When BiCuOSe (P4/nmm) is measured, the Young's modulus is 78.8 GPa (polycrystal, 298 K, ultrasonic pulse echo) and the Poisson's ratio is 0.25. According to revPBE, BiCuOSe [P4/nmm, no. 129] has a modulus of elasticity in shear (isotropic) of 25.9 GPa, a polycrystalline Young's modulus E of 69.1 GPa, an orientation-averaged Poisson's ratio of 0.333, a single-crystal elastic constant C11 of 127 GPa, a single-crystal elastic constant C12 of 52.0 GPa and a single-crystal elastic constant C13 of 47.7 GPa.
According to evGW0 from r²SCAN, BeCdSn2P4 [I-4, no. 82] has a smallest direct gap from eigenvalue self-consistent GW0 of 1.72 eV.